intermetallic Y₂Au₄Ga₅ [#69]; r2SCAN meta-GGA; ratio of absorption cross-section to particle volume for a small sphere suspended in water at wavelengths of 400 to 700 nm 14 μm²/μm³; ratio of absorption cross-section to particle volume for a small sphere suspended in water at wavelengths of 700 to 1350 nm 3.5 μm²/μm³
SrSiF [#166]; r2SCAN meta-GGA; basal-plane hole effective mass 2.7 m₀; m*h,∥c 1.1 m₀
LiAc₃Ru₂O₉ (lithium actinium ruthenium oxide) [#164]; r2SCAN meta-GGA; density of states at the Fermi level with spin-orbit coupling 0.17 per eV per atom
ordered In₀.₅Ga₀.₅As₀.₅P₀.₅ (112̄0) surface [#160]; r2SCAN meta-GGA; surface energy 0.69 J m⁻²
cubic C(100)/tetragonal WO₃(001) stack; r2SCAN+rVV10; closest atomic contact across the interface 1.27 Å
CmH₂I [#166]; r2SCAN+rVV10; n-type DOS effective mass 7.1 m₀; effective density of states at the conduction band edge at 300 K 4.7e+20 per cm³; energy distance to the next-lowest conduction band with the same spin orientation 0.00 eV; effective hole mass 0.91 m₀; density-of-states mass md* for holes 1.3 m₀; 300 K effective density of valence-band states NV 3.5e+19 per cm³
InC₄Se₂F₂ [#2]; rev-vdW-DF2; theoretical density 4.027 g cm⁻³; nearest-neighbor distance averaged over all atoms 1.645 Å; cell length a 4.701 Å; b-axis length 6.825 Å; lattice parameter c 9.925 Å; avg. 1NN shell distance (Se site) 1.927 Å
YNiO₂ (yttrium nickel oxide) [#123], at the lattice parameters of LaNiO₂; DFT (PBEsol); bulk modulus 107 GPa